Simulation summary

| Crystal | Space group | Method | Reflectance (450 nm) [%] | Reflectance (550 nm) [%] | Reflectance (633 nm) [%] | Reflectance (650 nm) [%] |
|---|---|---|---|---|---|---|
| monoclinic Y6Se5S | C2/m, no. 12 | r²SCAN | 25 | 54 | 66 | 68 |
| tetragonal La2PdGa7 | P-4m2, no. 115 | r²SCAN | 59 | 63 | 65 | 65 |
| monoclinic Cs2Pb2PaS6 | C2/m, no. 12 | r2SCAN+rVV10 | 24 | 20 | 17 | 16 |
| tetragonal ZnGa8 | I4/mmm, no. 139 | r²SCAN | 94 | 93 | 93 | 93 |